Fe5Pd in Cmmm
functional: r2SCAN meta-GGA
magnetic moment: 14.57 μB/formula unit

intermetallic TaIr$_7$ in Fmmm, no. 69
functional: r2SCAN meta-GGA
net moment: 0.00 μB per formula unit

intermetallic Mn$_2$CoSn in F-43m, no. 216
functional: LDA (VWN)
remark: other calculations of this phase find no net moment
net magnetic moment per formula unit: 7.30 μB

intermetallic LaRhBi in F-43m, no. 216
functional: r2SCAN meta-GGA
remark: the magnetic order is undecided
magnetic moment: 0.35 μB per formula unit